Compound  Method  Remark  Mean energy barrier height [eV]  Minimum nitride-plane buckling [Å]  Electron gas depth [Å]  Energy spacing of the quantised sub-bands [eV]
TiC on nitride planes Al·Al·Al·Al·Al·Al·Al·Al·Al·Al·Al·Al·Al on GaN at −2% strain, Al in channel plane 6  Ours   (PBE)  planes in order from the GaN  2.20  0.61  18.4  0.237